Simulation summary

SrCuP3 (space group P212121, no. 19), temperature: 600, bands: hse06, carriers: holes, doping: 19
functional: AMSET without the carriers' screening of phonons (r2SCAN's bands fitted to HSE06's, with spin-orbit coupling)
Seebeck coefficient calculated with AMSET at 600 K and a hole concentration of 10¹⁹ cm⁻³: 422 μV/K
maximum p-type power factor at 600 K from AMSET: 18.6 μW/(cm K²)
doping-optimised p-type AMSET power factor along the most favourable axis at 600 K: 33.4 μW/(cm K²)
AMSET p-type PF_best/PF_worst at 600 K and the optimal doping for the best axis: 3.9
maximum p-type thermoelectric figure of merit at 600 K (assumed κL): 0.78